Calculated properties

r2SCAN run on InGa3As2Sb2 [R3m], with the lattice vectors of InAl3As2Sb2 finished: lowest optical phonon at the zone centre (negative if imaginary) = 38.57 cm⁻¹
r2SCAN+U run on Rb2Co2O3 [Pnma] finished: calculated band gap = 1.82 eV
PBEsol run on Zr3CuAu2Ga3Sn3 [P-1], biaxial ε∥ = -3%, (010) plane finished: density of states within about 0.4 eV of the Fermi level = 0.414 states/eV per atom, energy relative to the unstrained cell = 19.44 meV/atom, mean in-plane stress, positive in tension = -5.847 GPa
PET-OMat-S (machine-learned potential) run on Sc2CrIr9 [P4/mmm] finished: lowest optical phonon at the zone centre (negative if imaginary) = 65.66 cm⁻¹
r2SCAN run on ZrSnO4 [I41/a] finished: electrons per atom (filled shells, Zr 4d) = 1.7, band centre from the valence band top (filled shells, Zr 4d) = -2.94 eV, electrons per atom (filled shells, Sn 5s) = 0.6, band centre from the valence band top (filled shells, Sn 5s) = -5.99 eV, electrons per atom (filled shells, Sn 5p) = 0.9, band centre from the valence band top (filled shells, Sn 5p) = -3.59 eV
r2SCAN run on NbMn5Ru4 [Amm2], no spin finished: formation energy = 0.36 eV per atom
r2SCAN run on RhSbS [P213], 600 K finished: frequency below which heat is carried (50%) = 63 cm-1, frequency below which heat is carried (90%) = 122 cm-1
r2SCAN run on CoPtZn2 [Fm-3m] finished: calculated band gap with spin-orbit coupling = 0.00 eV
r2SCAN run on Cr2CoRh [Pmmm] finished: states at the Fermi level = 0.88 per eV per atom
PBEsol run on Pb2SeTe [P3m1], at 0.5 GPa finished: lowest optical phonon at the zone centre (negative if imaginary) = 15.66 cm⁻¹
r2SCAN with HSE06 band edges run on A-type La2O3, Co_La finished: unpaired electrons (charge +4) = 0.00, unpaired electrons (charge +3) = 1, unpaired electrons (charge +2) = 0.00, unpaired electrons (charge +1) = 5, unpaired electrons (charge 0) = 4, unpaired electrons (charge -1) = 3
r2SCAN+rVV10 run on Na2SeS [P-3m1] finished: magnetic moment = 0.00 μB per atom
r2SCAN+U shifted to the HSE06 gap run on La2MoO5 [I4/m] finished: refractive index at long wavelengths = 2.42, electronic permittivity = 5.83, refractive index at 589 nm = 2.66, birefringence at long wavelengths = 0.370, birefringence at 589 nm = 0.773, onset of direct absorption at 1 per μm = 1.75 eV
Stillinger-Weber (force field) run on Cd2Hg2SeS2Te [Pm] finished: volume = 27.7 Å³ per atom
r2SCAN run on Ba2LaHfO6 [C2/m] finished: calculated band gap with spin-orbit coupling = 0.00 eV
r2SCAN+rVV10 run on In8As7P [F-43m] finished: distance to the next valence band = 0.00 eV
rVV10 run on hexagonal close-packed Zr finished: bulk modulus = 96 GPa; vs expt.: bulk modulus = 89.8 GPa
r2SCAN run on YPd2Sn [Fm-3m] finished: unscreened plasma energy of free electrons = 4.56 eV, lowest plasmon = 12.77 eV, plasmonic quality −ε1/ε2 at 633 nm = 0.42, sunlight absorbed by an opaque piece = 44 %, daylight through a 10 nm film = 42 %, mean interband ε2 from 800 to 2500 nm = 29
r2SCAN run on Ti4Ni2P3 [Amm2] finished: bulk modulus = 187 GPa
HSE06 run on Co2CrV3(PO4)6 [P1] finished: calculated least direct gap = 1.50 eV
r2SCANh run on marcasite-type RuAs2 finished: formation energy = -0.53 eV per atom
r2SCAN run on MgRhTeO6 [P-31c] finished: magnetic moment = 0.11 μB per atom
HSE06 run on SiYLaTiOxNy glass (Si:Y:La:Ti = 48:31:13:8, O:N = 68:32) (remark: a learned potential made the glass) finished: calculated gap with tail states = 3.596 eV
r2SCAN+U run on CaFe2NpO6 [P1] finished: site moments (Np) = 1.11 μB